Calculated properties

Rb3Ac2BiS6 in #12 was studied in r2SCAN+rVV10, where its energy above hull equals 3 meV/atom, its cohesive energy equals 4.36 eV/atom, its density equals 4.95 g/cm³ and its formation energy with spin-orbit coupling equals -1.733 eV/atom.

KAs4O6(N3) in P6/mmm was studied in DFT-r2SCAN, where its energy above hull equals 99 meV/atom, its cohesive energy equals 4.11 eV/atom and its density equals 3.49 g/cm³.